Crystal & Symmetry & System & Method & Tensile surface stress averaged over directions [N/m] \\
\hline
LaFe2Al8(1 0 0) surface & Pbam, No. 55 & Al termination above 2 Al & r²SCAN & 1.2 \\
monoclinic AlNbO4 & C2/m & (111) surface, ending in O over NbO and Al & r²SCAN & -0.7 \\
mawbyite (PbFe2(AsO4)2(OH)2) & - & (0 0 1) slab, half a plane of PbO2 termination above As & r2SCAN+U & 0.7 \\
MgCuAs(1 0 0) surface & P4/nmm, No. 129 & MgCuAs termination above MgCuAs & r²SCAN & 0.5 \\
Co2Ir3 & R-3m & (0001) surface, ending in Ir over Co, Ir and Co & r²SCAN & 4.3 \\
La2MgZn4Ga3(1 1 2) surface & P-4m2, No. 115 & ZnGa termination above La2MgZn2Ga & r²SCAN & 1.0 \\
Sr5Al9 & R-3m & (0001) surface, ending in half a plane of Sr over Al & r²SCAN & 0.2 \\
BaSrZn2Sn2(10-10) surface & P-3m1, No. 164 & Zn (out of ZnSn) termination above Sn (out of ZnSn) and BaSr & r²SCAN & 0.1 \\